Calculated properties

formula & symmetry & method & result \\
\hline
CaTi4S8 & R-3m & r2SCAN meta-GGA & mean atoms-in-molecules (AIM) basin volume for Ca 11.9 Å³; mean atoms-in-molecules (AIM) basin volume for Ti 9.3 Å³; mean atoms-in-molecules (AIM) basin volume for S 26.6 Å³ \\
Ga2 Pd8 Sb1 & C2/m & r2SCAN meta-GGA & mean atoms-in-molecules (AIM) basin volume for Pd 16.3 Å³; mean atoms-in-molecules (AIM) basin volume for Ga 11.3 Å³; mean atoms-in-molecules (AIM) basin volume for Sb 17.4 Å³ \\